{"compound": "monoclinic ordered Sn₀.₁₂₅Ge₀.₁₂₅Si₀.₇₅", "space_group": "Cm", "method": "GFN1-xTB (tight binding)", "unit cell volume (16 atoms) [Å³]": 372.1}
{"compound": "ReIrSi2", "space_group": "P21", "method": "r²SCAN", "unit cell volume (8 atoms) [Å³]": 109.5, "volume per atom [Å³]": 13.69}
{"compound": "trigonal In₃BN₃P", "space_group": "P3m1", "method": "PBEsol+D3(BJ)-ATM", "unit cell volume [Å³]": 115.3, "number of atoms in the cell": 8}
{"compound": "rhombohedral PtMg₂Te", "space_group": "R3̄m", "method": "r²SCAN", "unit cell volume (hexagonal axes) [Å³]": 267.2, "number of formula units Z": 3}
{"compound": "monoclinic yttrium fluoroselenide (YSeF)", "space_group": "C2/m", "method": "vdW-DF-cx", "unit cell volume [Å³]": 250.4, "number of formula units Z": 4}
{"compound": "GaInAsSb", "space_group": "R3m", "method": "LDA", "unit cell volume (hexagonal axes) [Å³]": 332.6, "number of formula units Z": 3}
{"compound": "rhombohedral V₉InS₁₂", "space_group": "R3̄", "method": "r²SCAN", "unit cell volume (hexagonal axes, 132 atoms) [Å³]": 2338}
{"compound": "tetragonal Y₂NiO₄", "space_group": "I4/mmm", "method": "r²SCAN", "unit cell volume [Å³]": 167.3, "number of formula units Z": 2}
{"compound": "orthorhombic CoCuKF₇", "space_group": "Imma", "method": "r2SCAN+U", "unit cell volume (40 atoms) [Å³]": 554.8, "volume per atom [Å³]": 13.87}
{"compound": "monoclinic carbon dioxide (CO₂)", "space_group": "C2/c", "method": "r2SCAN+D3(BJ)", "remark": "doubtful", "unit cell volume (12 atoms) [Å³]": 182.8}
{"compound": "InAlSe3", "space_group": "R3m", "method": "r²SCAN", "unit cell volume (hexagonal axes, 15 atoms) [Å³]": 393.4, "volume per atom [Å³]": 26.23}
{"compound": "trigonal Sn₂Pb₄Se₅Te", "space_group": "P3m1", "method": "PBEsol", "unit cell volume [Å³]": 341.5, "number of formula units Z": 1}